First-principles data

Crystal, Space group, System, Theory, Result
TaNb4MoC3, #8, -, HSE06, "near-Fermi-level density of states (DOS, window half-width ≈ 0.2 eV) 0.303 states/eV per atom"
PtV2S6, C2/m, -2% uniaxial strain along [010], rVV10, "near-Fermi-level density of states (DOS, window half-width ≈ 0.2 eV) 0.197 states/eV per atom; E(ε) − E(0) 3.305 meV per atom; stress along the uniaxial loading direction (positive for tension) -3.028 GPa"
In4N3Sb, #6, -, LDA, "near-Fermi-level density of states (DOS, window half-width ≈ 0.2 eV) 0.169 states/eV per atom"
MgCd2Sb2, #164, at the lattice parameters of MgCd2As2, r2SCAN+rVV10, "near-Fermi-level density of states (DOS, window half-width ≈ 0.2 eV) 0.136 states/eV per atom"
WFe2Ni, #123, -, PBEsol, "near-Fermi-level density of states (DOS, window half-width ≈ 0.2 eV) 0.901 states/eV per atom; Fermi-surface average of v_F 2.486 10⁵ m/s; spin polarisation in the vicinity of the Fermi level -27.12 %; isotropic shear modulus μ (Hill approximation) 124.3 GPa; Hill-averaged Young's modulus 317.7 GPa; elastic constant C11 392.4 GPa"
K2BaIrO5, #71, at 2 gigapascals, BLYP, "near-Fermi-level density of states (DOS, window half-width ≈ 0.2 eV) 0.698 states/eV per atom"
LuAuP2, #129, -, PBEsol, "near-Fermi-level density of states (DOS, window half-width ≈ 0.2 eV) 0.361 states/eV per atom"
Y4AsBiSb2, #65, -1.2% equibiaxial strain in (001), HSE06, "near-Fermi-level density of states (DOS, window half-width ≈ 0.2 eV) 0.096 states/eV per atom; E(ε) − E(0) 3.465 meV per atom; mean in-plane stress σ_∥ (positive = tensile) -1.609 GPa"